## B2 RuV
optB88-vdW results
conventional cell volume (2 atoms): 27.05 Å³
volume per atom: 13.52 Å³

## orthorhombic InSe (indium monoselenide) in Pnnm, #58
r2SCAN+rVV10 results
cell volume V (8 atoms): 210.6 Å³

## trigonal MoTaS<sub>3</sub>Te in P3m1, #156
r2SCAN+D3(BJ) results
unit cell volume (Z = 1): 121.6 Å³

## orthorhombic AlPO<sub>4</sub> (aluminum orthophosphate) in Cmmm, #65
DFT-PBEsol results
unit cell volume: 97.06 Å³
number of atoms in the cell: 12